Crystal  Space group  Theory  Remark  Result
WPt3  C2/m  DFT (r2SCAN)  -  unit cell volume 730.6 Å³; number of atoms in the cell 48
CS2  R-3c  rVV10  -  unit cell volume (hexagonal axes) 1815 Å³; number of atoms in the cell 72
SnSiO4  I-4, tetragonal  MACE-MPA-0 (machine-learned potential)  -  unit cell volume (12 atoms) 223.2 Å³; volume per atom 18.60 Å³
FeSrBa2O6  Fm-3m, cubic  MS-PBEl  -  unit cell volume 613.3 Å³; number of atoms in the cell 40
InAlGa2O6  Cm  DFT-LDA  -  unit cell volume 217.1 Å³; number of formula units Z 2
CaPu2O6  C2/c  DFT (r2SCAN)  -  unit cell volume 456.8 Å³; number of atoms in the cell 36
Pd2PrAs2  I4/mmm, tetragonal  DFT (r2SCAN)  -  unit cell volume 192.7 Å³; number of formula units Z 2
CrLiKSe3  P2_1/m, monoclinic  DFT (r2SCAN)  -  unit cell volume (Z = 2) 278.8 Å³
NbSi6C3Ge4  R3m  PET-MAD-S 1.6 (machine-learned potential)  -  unit cell volume (hexagonal axes, Z = 3) 699.5 Å³; volume per atom 16.65 Å³
CdCu2SiSSe3  Cm, monoclinic  hybrid DFT (HSE06)  -  unit cell volume 349.0 Å³; number of formula units Z 2
C2Si3Ge5  R3m, rhombohedral  PET-OMAD-S (machine-learned potential)  -  unit cell volume (hexagonal axes, 30 atoms) 520.3 Å³
BaSiAs2O8  C2/m, monoclinic  DFT (r2SCAN)  -  unit cell volume (24 atoms) 321.4 Å³; volume per atom 13.39 Å³
Mg2Ca2Li2O5  P-3m1, trigonal  PBE+D3  -  unit cell volume (Z = 1) 117.8 Å³
ScPbNaO4  Pmc2_1, orthorhombic  DFT (r2SCAN)  -  unit cell volume (28 atoms) 356.7 Å³
Zn4MgSTe4  I-4m2, tetragonal  SevenNet-l3i5 (machine-learned potential)  -  unit cell volume (20 atoms) 569.7 Å³
Li9CuO10  C2/m, monoclinic  DFT (PBE)  -  unit cell volume 342.0 Å³; number of atoms in the cell 40
CdCu2 Laves phase  P6_3/mmc, hexagonal  DFT (r2SCAN)  -  unit cell volume 171.2 Å³; number of formula units Z 4
LaAlO3  P3m1  SevenNet-l3i5 (machine-learned potential)  -  unit cell volume 68.92 Å³; number of atoms in the cell 5; volume per atom 13.78 Å³
GaInTe2  R3m, rhombohedral  HSE06+D3  -  unit cell volume (hexagonal axes, 24 atoms) 746.2 Å³
LiGeSeS  P2_1, monoclinic  r2SCAN+D4  -  unit cell volume 368.8 Å³; number of formula units Z 4; volume per atom 23.05 Å³
Ge5Te6  C2/m, monoclinic  DFT (r2SCAN)  -  unit cell volume 682.0 Å³; number of formula units Z 2
Li2BaSiTe3Se  Cm, monoclinic  vdW-DF2  -  unit cell volume (16 atoms) 522.4 Å³
Pt4RhCu5  C2/m  SevenNet-l3i5 (machine-learned potential)  -  unit cell volume (20 atoms) 273.4 Å³; volume per atom 13.67 Å³
SrZn2F6  C2/m  DFT (PBEsol)  -  unit cell volume (Z = 2) 263.1 Å³
BiAlSr2O6  Fm-3m, cubic  PET-OMat-S (machine-learned potential)  -  unit cell volume (40 atoms) 524.0 Å³
NpSi2  I41/amd  DFT (r2SCAN)  -  unit cell volume 227.8 Å³; number of formula units Z 4; volume per atom 18.98 Å³
PtPdSi2  Pmc2_1, orthorhombic  MACE-MPA-0 (machine-learned potential)  -  unit cell volume (8 atoms) 119.9 Å³
CdMg2PAs  P3m1, trigonal  DFT (PBE)  -  unit cell volume (5 atoms) 106.3 Å³
Fe2WV2  R-3m, rhombohedral  DFT (r2SCAN)  doubtful  unit cell volume (hexagonal axes, 15 atoms) 196.5 Å³
ReO3  P6/mmm, hexagonal  DFT (r2SCAN)  -  unit cell volume 173.0 Å³; number of atoms in the cell 12; volume per atom 14.42 Å³
SnTc2W  Fm-3m, cubic  DFT (r2SCAN)  -  unit cell volume (16 atoms) 252.8 Å³
HfZr5C6  C2/m  DFT (PBEsol)  -  unit cell volume 303.7 Å³; number of atoms in the cell 24